formula & space group & system & functional & remark & result \\
\hline
Sr2Zr3O8 & C2/m & electrons & HSE06 + spin-orbit coupling & - & Seebeck coefficient (1e+18 cm⁻³ doping, 600 K) -638 μV K⁻¹; Seebeck coefficient (1e+19 cm⁻³ doping, 600 K) -441 μV K⁻¹; Seebeck coefficient (1e+20 cm⁻³ doping, 600 K) -249 μV K⁻¹; Seebeck coefficient (1e+21 cm⁻³ doping, 600 K) -101 μV K⁻¹ \\
Sc$_4$Ru$_3$Au & P4/mmm, tetragonal & - & DFT (r2SCAN) & - & bandwidth of hyperbolic dispersion 0.00 eV; average interband ε₂ between 800 and 2500 nm 40 \\
AlPSe$_3$S & P1, triclinic & - & DFT (r2SCAN) & signs depend on the cell's orientation & frequency-doubling coefficient d$_{23}$ -3.83 pm/V; frequency-doubling coefficient d$_{16}$ 3.06 pm/V; frequency-doubling coefficient d$_{12}$ -1.93 pm/V; frequency-doubling coefficient d$_{33}$ 1.65 pm/V \\
Ca2Pt3NiSi4 & P-4m2 & neutral Si vacancy (site 2 of 3), 30-atom cell & MS0 & - & density of electronic states g(E) within roughly 0.4 eV on either side of the Fermi level 0.508 states/eV per atom \\
Y$_2$Co$_7$ & R$\bar{3}$m, rhombohedral & - & DFT (r2SCAN) & - & per-atom electron population of the occupied Y(4d) states 2.4; band center ε_4d − E$_F$ of occupied Y states -2.60 eV; per-atom electron population of the occupied Co(3d) states 7.8; band center ε_3d − E$_F$ of occupied Co states -2.67 eV \\
CoPSe & P21/c & electrons & r²SCAN + spin-orbit coupling & The undoped crystal's own electrons and holes change the coefficient by 10 μV/K or more up to 10¹⁸ per cm³ at 300 K, up to 10¹⁹ at 600 K and up to 10²⁰ at 900 K, and the second set's often at heavier doping and lower temperature too. Those values, of which some even have their sign reversed, hang on the gap, and on giving electrons and holes the same relaxation time. r2SCAN usually makes a gap too narrow. HSE06 gives these bands a gap of 0.92 eV & highest power factor normalised by the relaxation time at room temperature 10 ×10¹⁰ W/(m K² s); highest power factor normalised by the relaxation time at 600 K 38 ×10¹⁰ W/(m K² s); highest power factor normalised by the relaxation time at 900 K 65 ×10¹⁰ W/(m K² s) \\
Mg$_2$CdP$_2$ & P3m1, trigonal & - & TASK & - & average electron effective mass 0.30 m_e \\
Ca$_2$Ni$_9$O$_{13}$ & C2/m, monoclinic & - & r²SCAN+U & - & V/N 10 Å3/atom \\
Na$_2$ThP$_2$ & P$\bar{3}$m1, trigonal & - & DFT-PBEsol & - & V/N 24 Å3/atom \\
Ge$_2$S$_3$ & Pnma, orthorhombic & p-type conduction & HSE06 + spin-orbit coupling & - & highest power factor normalised by the relaxation time at room temperature 7.0 ×10¹⁰ W/(m K² s); highest power factor normalised by the relaxation time at 600 K 17 ×10¹⁰ W/(m K² s); highest power factor normalised by the relaxation time at 900 K 25 ×10¹⁰ W/(m K² s) \\
Ta$_5$Cr$_4$Mn & P4/mmm, tetragonal & - & DFT (r2SCAN) & - & unscreened Drude ħω_p 5.16 eV; minimum unscreened ħω_p over polarizations 3.90 eV; lowest volume plasmon energy E$_p$ 22.68 eV; total solar absorptance of an opaque surface 42 %; VLT (10 nm film) 18 %; bandwidth of hyperbolic dispersion 0.00 eV \\
GeP3 & R-3m & - & DFT (r2SCAN) & - & electron–phonon coupling constant λ 0.39; partial λ of the lowest three phonon branches relative to λ$_{tot}$ 31 %; superconducting T$_c$ 0.23 K; T$_c$^aniso 0.30 K; critical temperature T$_c$ estimated with McMillan's equation 0.28 K; T$_c$^AD 0.29 K \\